First-principles data

- Au7GaBi2 [P-4m2]: r2SCAN resistivity times mean free path along worst axis 30.9 ×10⁻¹⁶ Ω m²
- MoFeAs [Pnma]: r2SCAN resistivity times mean free path along worst axis 43.1 ×10⁻¹⁶ Ω m²
- Nb$_{5}$Rh$_{4}$Cu [P4/mmm]: r2SCAN resistivity times mean free path along worst axis 11.9 ×10⁻¹⁶ Ω m²
- Y$_{4}$SnGeTe$_{2}$ [I$\bar{4}$m2]: r2SCAN+rVV10 resistivity times mean free path along worst axis 102 ×10⁻¹⁶ Ω m²
- AgAu$_{4}$Ga$_{2}$ [C2/m]: r2SCAN resistivity times mean free path along worst axis 18.4 ×10⁻¹⁶ Ω m²